TiTe2 (space group R-3m) by r2SCAN+rVV10 -> free-carrier plasma energy without interband screening 2.67 eV, smallest principal Drude plasma energy ħω_p 0.81 eV, lowest-energy plasmon 5.97 eV, solar absorptance of an opaque sample 57 %, fraction of daylight transmitted by a 10-nm-thick film 47 %, hyperbolic bandwidth 0.14 eV